{"compound": "PoSe2", "space_group": "P-3m1", "system": "temperature: 300", "method": "derived from AMSET without the carriers' screening of phonons (r2SCAN's bands fitted to HSE06's, with spin-orbit coupling), and from the phonons' Boltzmann equation (r2SCAN+rVV10)", "peak figure of merit with holes at 600 K for the lattice scaled from 300 K": 0.65}